Computed values

With PET-OMat-S+D3(BJ) (machine-learned potential), we obtain for CdMgSeTe (R3m) a volume of the conventional unit cell (hexagonal axes) of 363.0 Å³ and a number of formula units Z of 3.
With PBEsol, we obtain for Fe$_{2}$CoPt$_{5}$Ni$_{4}$ (P1) a volume of the conventional unit cell of 152.9 Å³ and a number of atoms in the cell of 12.
Calculations on CoNi$_{8}$ (I4/mmm) with r2SCAN yield a volume of the conventional unit cell (18 atoms) of 189.4 Å³ and a volume per atom of 10.52 Å³.
With r2SCAN+SOC, we obtain for InAl$_{2}$N$_{2}$Sb (Cm) a volume of the conventional unit cell of 218.9 Å³ and a number of formula units Z of 2.
Calculations on CaNi2As2 (I4/mmm) with r2SCAN yield a volume of the conventional unit cell (10 atoms) of 163.3 Å³.
With PBE, we obtain for ZrTi6N7 (R-3m) a volume of the conventional unit cell (hexagonal axes, Z = 3) of 418.2 Å³.
With PET-OMAD-S (machine-learned potential), we obtain for ScTi$_{3}$P$_{2}$ (I4mm) a volume of the conventional unit cell (12 atoms) of 181.9 Å³.
With r2SCAN+rVV10, we obtain for SrBi$_{2}$S$_{4}$ (Pnma) a volume of the conventional unit cell (28 atoms) of 719.0 Å³.
Calculations on Bi$_{2}$Se$_{3}$ (P2$_{1}$/m) with r2SCAN+rVV10 yield a volume of the conventional unit cell (Z = 2) of 305.6 Å³.
Calculations on Ca₃EuP₂Br₂ (Pm) with MACE-MPA-0 (machine-learned potential) yield a volume of the conventional unit cell (Z = 1) of 228.6 Å³.
Calculations on Ti8O13 (R-3) with r2SCAN yield a volume of the conventional unit cell (hexagonal axes, Z = 3) of 722.0 Å³.
Calculations on VRuIr$_{2}$O$_{8}$ (Immm) with HSE06 yield a volume of the conventional unit cell (Z = 2) of 247.3 Å³.
Calculations on TaMoPtNi (Pmmm) with HSE06 yield a volume of the conventional unit cell of 58.00 Å³ and a number of atoms in the cell of 4.
Calculations on Sr$_{2}$Si$_{3}$Al (P$\bar{6}$m2) with MACE-MPA-0 (machine-learned potential) yield a volume of the conventional unit cell (Z = 1) of 143.0 Å³.
With PET-OMat-S (machine-learned potential), we obtain for CoCu (P-6m2) a volume of the conventional unit cell (Z = 1) of 22.69 Å³.
Calculations on Sr$_{2}$HfSnO$_{6}$ (I4/m) with PBE+U yield a volume of the conventional unit cell of 279.6 Å³ and a number of atoms in the cell of 20.
With LDA, we obtain for SiC (P6$_{3}$/mmc) a volume of the conventional unit cell (Z = 2) of 32.68 Å³.
With PBE+D3(BJ), we obtain for TaNbW$_{2}$S$_{4}$Se$_{4}$ (P$\bar{6}$m2) a volume of the conventional unit cell (12 atoms) of 231.1 Å³.
With PET-OMat-S (machine-learned potential), we obtain for Ru12Al2Ga (I4/m) a volume of the conventional unit cell of 417.8 Å³, a number of atoms in the cell of 30 and a volume per atom of 13.93 Å³.
With vdW-DF3-opt2, we obtain for Zr3Si3N8 (R-3m) a volume of the conventional unit cell (hexagonal axes) of 463.0 Å³, a number of formula units Z of 3 and a volume per atom of 11.02 Å³.
Calculations on Rb$_{2}$PdO$_{2}$ (Immm) with PBE yield a volume of the conventional unit cell of 187.1 Å³ and a number of atoms in the cell of 10.
With r2SCAN, we obtain for SrCuAuSn$_{2}$ (I$\bar{4}$m2) a volume of the conventional unit cell of 241.1 Å³ and a number of formula units Z of 2.
Calculations on BaSrS2O6 (R-3) with PBEsol yield a volume of the conventional unit cell (hexagonal axes) of 502.5 Å³, a number of formula units Z of 3 and a volume per atom of 16.75 Å³.
With PBE, we obtain for Er$_{5}$Pr$_{4}$Cr$_{10}$Ge$_{10}$ (Immm) a volume of the conventional unit cell (Z = 2) of 1139 Å³.